First-principles data

Cs2LiAmCl6 [Fm-3m] by r²SCAN+rVV10 -> mean atomic volume 28.9 Å^3/atom
Eu3Os2O10 [C2/m] by r²SCAN -> Js 1.18 T, spin polarization of the density of states at the Fermi level 99 %
ordered Ga0.25In0.75As0.5P0.25Sb0.25 [Pm] by HSE06 -> mean atomic volume 28.0 Å^3/atom
ordered HfSb0.5As0.25P0.25 [P-3m1] by PET-OMAD-S (machine-learned potential) -> enthalpy of formation -0.95 eV per atom
La3CoC4 [C2/m] by r²SCAN -> interband part of Im ε(ω) at a photon energy of 3 eV 7.1, interband part of Im ε(ω) at a photon energy of 5 eV 5.4
Al2InAs3 [Cmc21], uniaxial [001] strain of +1.5% by r²SCAN -> E_strain 2.256 meV per atom, uniaxial stress (tension positive) 1.960 GPa
Ti5TaFe6 [Cmmm] by r²SCAN -> shear modulus 88.3 GPa, Young's modulus 219 GPa, Poisson's ratio (μ) 0.24, density ρ 7.95 g cm⁻³, bulk modulus B 139 GPa, A^U 0.02
tetragonal InBi (001) contact to orthorhombic AlGaN2 (010) [wurtzite (10-10)] by r²SCAN+rVV10 with HSE06 band edges (remark: this method failed a lab check: a barrier's change between two metals on one substrate) -> electron injection barrier 2.33 eV, hole injection barrier 2.06 eV
CaNiRh2C [P4/mmm] by r²SCAN -> enthalpy of formation -0.23 eV per atom
niobium indium carbide MAX phase [P63/mmc] by r²SCAN -> λep 0.39, partial λ of the lowest three phonon branches relative to λ_tot 10 %, superconducting transition temperature 0.33 K, Tc^aniso 0.37 K, Tc^McMillan 0.37 K, critical temperature Tc estimated with the Allen–Dynes equation 0.38 K; vs experiment: superconducting temperature 7.5 K
CaMg3(CO3)4 [R32] by r²SCAN -> maximum polar-mode LO frequency ωLO 1622 cm-1
rhodium trifluoride (RhF3) [R-3c], Rh self-interstitial by r²SCAN with HSE06 band edges -> (+2/+1) thermodynamic transition level above the valence band edge 1.09 eV, (+2/+1) thermodynamic transition level below the conduction band edge 2.06 eV, (+1/0) thermodynamic transition level above the valence band edge 1.76 eV, (+1/0) thermodynamic transition level below the conduction band edge 1.39 eV